* C5H11GdO8 (P21/m): r2SCAN+rVV10 spontaneous magnetization 0.35 T
* trigonal cesium strontium plutonium chloride (CsSrPuCl6) (P-31c, #163): r2SCAN+U spontaneous magnetization 0.16 T
* monoclinic Cs5FeO5RbZn (Cm, #8): r2SCAN+U spontaneous magnetization 0.14 T
* monoclinic chromium plutonium oxide (CrPuO6) (C2, #5): r2SCAN+rVV10 spontaneous magnetization 0.21 T
* GdYb3V4O16 (C222): DFT (r2SCAN) spontaneous magnetization 0.37 T
* tetragonal cobalt manganese iron oxide (CoMnFeO4) (P4_122, #91): r2SCAN+U spontaneous magnetization 0.92 T
* hexagonal O9PuRb2Si3 (P6_3/m, #176): DFT (r2SCAN) spontaneous magnetization 0.20 T
* triclinic potassium cobalt palladium chloride (KCo2PdCl8) (P-1, #2): r2SCAN+U+rVV10 spontaneous magnetization 0.20 T
* orthorhombic platinum aluminum chromium oxide (Pt2AlCrO8) (Immm, #71): DFT (r2SCAN) spontaneous magnetization 0.12 T, spin polarization ratio at the Fermi level 62 %
* tetragonal BaCoGa intermetallic (P4/nmm, #129): r2SCAN+rVV10 spontaneous magnetization 0.056 T, spin polarization ratio at the Fermi level 39 %
* rhombohedral Nb3Cr2Mn7 intermetallic (R-3m, #166): DFT (r2SCAN) spontaneous magnetization 0.57 T, spin polarization ratio at the Fermi level 61 %
* Cs2VBr5 (I4mm): r2SCAN+U+rVV10 spontaneous magnetization 0.077 T
* rhombohedral Sc3Fe8Zn intermetallic (R3m, #160): DFT (r2SCAN) spontaneous magnetization 1.10 T, spin polarization ratio at the Fermi level -44 %
* tetragonal LiV4Ru5 intermetallic (P4/mmm, #123): DFT (r2SCAN) spontaneous magnetization 0.087 T, spin polarization ratio at the Fermi level 34 %
* triclinic C7H7Cl2CuN7 (P-1, #2): r2SCAN+rVV10 spontaneous magnetization 0.041 T
* Ca2AlRhO6 (C2/m): DFT (r2SCAN) spontaneous magnetization 0.22 T, spin polarization ratio at the Fermi level -99 %
* Ni15PdSb4 (P4/mmm): DFT (r2SCAN) spontaneous magnetization 0.086 T, spin polarization ratio at the Fermi level -32 %
* Li2PaCl6 (P42/mnm): DFT (r2SCAN) spontaneous magnetization 0.052 T
* tetragonal rubidium manganese fluoride (Rb3MnF7) (P4/mbm, #127): r2SCAN+U spontaneous magnetization 0.19 T
* orthorhombic INpO5 (Pna2_1, #33): DFT (r2SCAN) spontaneous magnetization 0.20 T
* tetragonal LiLa4Cd3 intermetallic (I4/mmm, #139): DFT (r2SCAN) spontaneous magnetization 0.071 T, spin polarization ratio at the Fermi level 24 %
* monoclinic cesium plutonium chloride (CsPu2Cl6) (C2/m, #12): r2SCAN+rVV10 spontaneous magnetization 0.39 T
* orthorhombic HfZrCu3 intermetallic (Cmcm, #63): DFT (r2SCAN) spontaneous magnetization 0.041 T, spin polarization ratio at the Fermi level 7 %
* monoclinic BrSV (P2_1/m, #11): r2SCAN+rVV10 spontaneous magnetization 0.36 T
* hexagonal sodium cobalt fluoride (Na5Co3F12) (P-62m, #189): r2SCAN+U spontaneous magnetization 0.49 T, spin polarization ratio at the Fermi level -100 %
* monoclinic silver copper fluoride (Ag2Cu4F9) (C2/c, #15): DFT (r2SCAN) spontaneous magnetization 0.18 T, spin polarization ratio at the Fermi level -100 %
* triclinic Am3B6O16Si2 (P-1, #2): DFT (r2SCAN) spontaneous magnetization 0.85 T
* Co5Al3 (Cmmm): DFT (r2SCAN) spontaneous magnetization 0.76 T, spin polarization ratio at the Fermi level 83 %
* MgMn2SnO6 (R3): r2SCAN+U spontaneous magnetization 0.86 T
* Sr2Zn5Ge (Cmcm): DFT (r2SCAN) spontaneous magnetization 0.026 T, spin polarization ratio at the Fermi level 0.0 %
* monoclinic mercury rhodium vanadium sulfide (Hg2RhV2S6) (C2/m, #12): r2SCAN+rVV10 spontaneous magnetization 0.081 T, spin polarization ratio at the Fermi level 86 %
* tetragonal TiV5Mo2 intermetallic (I4/mmm, #139): DFT (r2SCAN) spontaneous magnetization 0.30 T, spin polarization ratio at the Fermi level -17 %